First-principles data

monoclinic TlCuFeF<sub>6</sub> [C2, monoclinic]; r2SCAN+U; average Bader volume of Tl 31.8 Å³; average Bader volume of Cu 9.2 Å³; average Bader volume of Fe 7.4 Å³; average Bader volume of F 15.5 Å³
rhombohedral CuBe<sub>4</sub>O<sub>4</sub>F [R-3m, rhombohedral]; r2SCAN+U; incompressibility 192 GPa
ScNiRu [Imma]; r2SCAN; magnitude of e²qQ/h at the Ni site 10.6 MHz; highest ν<sub>NQR</sub>(Ni) 5.31 MHz; V<sub>zz</sub> at the Ru nucleus -6.45 ×10²¹ V/m²; (V<sub>xx</sub> − V<sub>yy</sub>)/V<sub>zz</sub> at the Ru site 0.72; magnitude of e²qQ/h at the Ru site 71.7 MHz; highest ν<sub>NQR</sub>(Ru) 19.9 MHz
YRuIrP2 [I-4m2]; r2SCAN; per-atom electron population of the occupied Y(4d) states 2.2; E<sub>F</sub>-referenced center of mass of the occupied Y 4d partial DOS -3.58 eV; per-atom electron population of the occupied Ru(4d) states 7.4; E<sub>F</sub>-referenced center of mass of the occupied Ru 4d partial DOS -3.30 eV; per-atom electron population of the occupied Ir(5d) states 8.0; E<sub>F</sub>-referenced center of mass of the occupied Ir 5d partial DOS -4.21 eV
hexagonal Pr<sub>3</sub>TiSb<sub>5</sub>(10-11) slab [P6<sub>3</sub>/mcm, hexagonal], top layer a half-occupied layer of PrSb, then Sb; r2SCAN+rVV10; outward shift δz of outer Sb atoms with respect to mid-slab 0.03 Å; outward shift δz of outer Pr atoms with respect to mid-slab -0.31 Å
tetragonal ordered Zr<sub>0.5</sub>Ti<sub>0.5</sub>SiSe [P4mm, tetragonal], neutral Ti vacancy, 48-site supercell, all Δμ = 0 relative to the elemental phases; r2SCAN (remark: doubtful); defect formation enthalpy ΔH<sub>f</sub> 3.99 eV
monoclinic Sr<sub>6</sub>Pd<sub>2</sub>O [P2<sub>1</sub>/c, monoclinic]; r2SCAN; heat of formation -0.92 eV per atom
monoclinic Pd<sub>8</sub>PtSb<sub>2</sub> [C2/m, monoclinic]; r2SCAN; imaginary dielectric function ε<sub>2</sub> (interband only) at 3 eV 12; imaginary dielectric function ε<sub>2</sub> (interband only) at 5 eV 5.7
triclinic K<sub>2</sub>Al<sub>2</sub>O(PO<sub>4</sub>)<sub>2</sub> [P-1, triclinic]; r2SCAN; density of states effective mass for electrons 0.52 m₀; effective conduction band density of states (300 K) 9.3e+18 cm⁻³; splitting between the lowest and second-lowest conduction bands 2.47 eV; valence-band hole effective mass 5.4 m₀; m<sub>h</sub>* (DOS) 4.9 m₀; effective density of states in the valence band at room temperature 2.7e+20 cm⁻³
MgCoPdO4 [Imma]; r2SCAN+U shifted to the HSE06 gap; computed E<sub>onset</sub> − E<sub>g</sub> 0.63 eV; direct optical absorption onset E<sub>onset</sub> at 10 μm⁻¹ 2.33 eV; optical absorption coefficient for vertical transitions at a wavelength of 589 nm 6.3 per μm; ideal solar cell efficiency for a 0.5 μm thick absorber with direct absorption only 15.4 %
chalcopyrite MgGeP<sub>2</sub>; fully quasi-harmonic phonons in HSE06 (with r2SCAN's k-mesh correction); full-QHA orientation-averaged linear expansion coefficient α<sub>L</sub> at room temperature with the HSE06 hybrid functional 4.3 10⁻⁶/K
tetragonal Ti<sub>2</sub>TaPt<sub>9</sub> [P4/mmm, tetragonal]; r2SCAN; mean atomic volume 15.3 Å^3/atom